Computed values

[r2SCAN+rVV10] monoclinic AgBaN (C2/m): bulk resistivity times mean free path along the axis where the product is largest = 45.0 ×10⁻¹⁶ Ω m²
[r2SCAN with HSE06 band edges] wolframite-type InVO4 (P2/c), O vacancy, site 4g at 0.29 0.4 0.04 (remark: further charges may be stable): emission FWHM at 300 K for hole capture in charge state +1 = 0.57 eV
[DFT-HSE06] rhombohedral NiFrP3O9 (R32): magnitude of the largest Ni magnetic moment within atomic spheres = 1.76 μ_B
[DFT-r2SCAN] orthorhombic CuEuNdS3 (Pnma): ratio of bulk modulus to shear modulus = 1.77, longitudinal speed of sound = 4.61 km s⁻¹, S-wave velocity V_S = 2.62 km s⁻¹, average speed of sound = 2.91 km s⁻¹, θ_D = 313 K, amorphous limit of the lattice thermal conductivity = 0.71 W/(m K)